DFT results

r²SCAN run on TiMnC (P-62m) finished: shear modulus = 213 GPa, Young's modulus (Y) = 516 GPa, Poisson ratio = 0.21, ρ = 6.64 g cm⁻³, hydrostatic bulk modulus = 299 GPa, universal elastic anisotropy (AU) = 0.02
r²SCAN run on tetragonal Sr3MgGa2 (P4/mmm, tetragonal) finished: shear modulus = 19.0 GPa, Young's modulus (Y) = 46.4 GPa, Poisson ratio = 0.22, ρ = 3.75 g cm⁻³, hydrostatic bulk modulus = 28.0 GPa, universal elastic anisotropy (AU) = 1.2
r²SCAN run on tetragonal CeCo2Si2 (I4/mmm, tetragonal) finished: shear modulus = 75.8 GPa, Young's modulus (Y) = 190 GPa, Poisson ratio = 0.25, ρ = 6.84 g cm⁻³, hydrostatic bulk modulus = 129 GPa, universal elastic anisotropy (AU) = 0.49
r2SCAN+rVV10 run on orthorhombic Ta2As (Pnnm, orthorhombic) finished: shear modulus = 103 GPa, Young's modulus (Y) = 266 GPa
r²SCAN run on trigonal Cr2B5 (P-3m1, trigonal) finished: shear modulus = 247 GPa, Young's modulus (Y) = 574 GPa
r²SCAN run on monoclinic Mg3Cu4Al7 (C2/m, monoclinic) finished: shear modulus = 43.3 GPa, Young's modulus (Y) = 112 GPa, Poisson ratio = 0.29, ρ = 3.81 g cm⁻³, hydrostatic bulk modulus = 88.6 GPa, universal elastic anisotropy (AU) = 0.25
r²SCAN run on cubic Ba2CaAsO6 (Fm-3m, cubic) finished: shear modulus = 63.3 GPa, Young's modulus (Y) = 162 GPa, Poisson ratio = 0.28, ρ = 5.75 g cm⁻³, hydrostatic bulk modulus = 122 GPa, universal elastic anisotropy (AU) = 0.08
r²SCAN run on hexagonal Mg15Mn (P-6m2, hexagonal) finished: shear modulus = 25.1 GPa, Young's modulus (Y) = 62.4 GPa, Poisson ratio = 0.24, ρ = 1.98 g cm⁻³, hydrostatic bulk modulus = 40.7 GPa, universal elastic anisotropy (AU) = 0.10